compound; symmetry; functional; result
NaBrO3; P213; GGA-PBE; "conventional cell volume 318.6 Å³; number of formula units Z 4"
ZrTe2S; P21/m; r²SCAN+D3(BJ); conventional cell volume (8 atoms) 213.5 Å³
rhombohedral TaMo3; R-3m; GGA-PBEsol; conventional cell volume (hexagonal axes, 12 atoms) 190.1 Å³
tetragonal MgGa2Ge2; I4/mmm; GGA-PBEsol; "conventional cell volume (Z = 2) 200.8 Å³; volume per atom 20.08 Å³"